Task: estimate the r2SCAN+D3(BJ)-ATM result for trigonal Nb2ZrHfN4(11-20) (P3m1) (film thickness 4.6 Å).
Answer: work function 3.88 eV

Q: What does r2SCAN give for cubic InCuIrHf (F-43m)?
A: The states at the Fermi level per eV per atom of its element (Hf 5d) is 0.91, the states at the Fermi level per eV per atom of its element (Ir 5d) is 0.45, the states at the Fermi level per eV per atom of its element (Cu 3d) is 0.21, the states at the Fermi level per eV per atom of its element (In 5s) is 0.033 and the states at the Fermi level per eV per atom of its element (In 5p) is 0.40.

Q: What does r2SCAN give for tetragonal AlFeSi (I4mm)?
A: The energy of formation is -0.23 eV per atom.

Task: estimate the r2SCAN+rVV10 result for HfSSe on HfS2.
Answer: binding energy 13.8 meV/Å², spacing 3.36 Å and interface dipole -0.00449 eV

Q: What does r2SCAN give for BiAlTeO6 (P-31c) (at 300 K)?
A: The lattice thermal conductivity is 6.5 W/(m K), the isotopically pure lattice thermal conductivity is 6.5 W/(m K), the lattice thermal conductivity in 100 nm grains is 4.7 W/(m K), the lattice thermal diffusivity is 2.7 mm²/s, the isochoric heat capacity is 2.42 MJ/(m³ K) and the heat capacity weighted anharmonic linewidth percent of frequency is 1.2.

Task: estimate the PBEsol+DMFT result for Cr3AlN2 (P63/mmc).
Answer: calculated band gap 0.00 eV

Q: What does r2SCAN give for cubic RhBiS (P2_13)?
A: The field gradient Vzz (S) is 1.31 ×10²¹ V/m², the field gradient's asymmetry (S) is 0.00, the quadrupole coupling size (S) is 2.20 MHz and the highest NQR line (S) is 1.10 MHz.

Task: estimate the HSE06 result for tetragonal GaAgKBO4 (I-4).
Answer: calculated band gap 3.30 eV